r²SCAN+rVV10 run on plumboselite (O5Pb3Se) (space group Cmc2_1) finished: root-mean-square displacement of Pb along one axis at 298 K = 0.110 Å, root-mean-square displacement of Se along one axis at 298 K = 0.099 Å, root-mean-square displacement of O along one axis at 298 K = 0.127 Å
DFT (r2SCAN) run on Ni2Ti5ZnZr2 (space group P4/mbm) finished: optical dielectric constant (real part, 633 nm) = -1.3, Im(ε) at 633 nm = 24
DFT (r2SCAN) run on Al2Ge2O7 (space group P2_1/c) finished: optical dielectric constant = 3.01, ionic permittivity = 6.41, refr. index = 1.73, birefringence = 0.035, sub-bandgap reflectance = 0.072, electronic polarisability = 12.0 Å³ per formula unit
hybrid DFT (HSE06) run on wurtzite AlN (space group P63mc), Be on Al's site next to a vacancy of N finished: magnetic moment (q = +2) = 0 Bohr magnetons, magnetic moment (q = +1) = 1 Bohr magnetons, magnetic moment (q = 0) = 0 Bohr magnetons, magnetic moment (q = -1) = 1 Bohr magnetons
DFT (r2SCAN) run on Rb2CdF2I2 (space group I4/mmm), -1.5% biaxial strain in the (001) plane finished: lowest zone-center optical phonon frequency (negative if imaginary) = 40.85 cm^-1, average ε_∞ = 3.146, directionally averaged long-wavelength refractive index = 1.774, Δn (n_e − n_o) = 0.138
r²SCAN+rVV10 run on CrAmO6 (space group C2) finished: E_exf per unit area = 17.8 meV Å⁻², E_exf = 57 meV atom⁻¹, exfoliation energy from a more stable stacking = 19.1 meV Å⁻², ionization potential (IP) of the isolated layer = 8.18 eV
DFT (r2SCAN) run on FePt4 (space group C2) finished: magnetic moment per atom = 0.98 μ_B/atom
r²SCAN+rVV10 run on tin ditelluride (space group I4/mmm) finished: Drude plasma frequency = 4.54 eV, Fermi-surface rms average of v_F = 6.50 ×10⁵ m/s, product of resistivity and mean free path = 19.2 ×10⁻¹⁶ Ω m², lowest plasma frequency ω_p = 0.74 eV, maximum plasma frequency = 5.54 eV, ρλ product along the best axis = 13.0 ×10⁻¹⁶ Ω m²
r²SCAN+rVV10 run on C3H9Cl2N5 (space group P-1) finished: formation enthalpy = -0.28 eV/atom
WC run on CuH2K (space group I-42d), neutral vacant Cu site, 32 atoms per supercell finished: computed max. energy gap near E_F = 2.217 eV, computed HOMO-LUMO gap = 0.000 eV
DFT (r2SCAN) run on BaIn9Zn2 (space group P6/mmm) finished: interband imaginary permittivity ε″ at 3 eV = 8.5, interband imaginary permittivity ε″ at 5 eV = 1.4
r²SCAN + spin-orbit coupling run on AgF8KY2 (space group Pmmm) finished: energy separation of the spin-split valence bands = 0.00 meV, valence-band spin-splitting coefficient α = 0.00 eV Å, energy separation of the spin-split conduction bands = 0.00 meV, spin-splitting strength α in the conduction band = 0.00 eV Å